Calculated properties

Within r2SCAN+rVV10, AgInSe2 (space group P3m1) is found to have a Fermi-level density of states of 0.18 per eV per atom.
Within r2SCAN, LaNiPdAl (space group P-3m1) is found to have a Fermi-level density of states of 0.54 per eV per atom.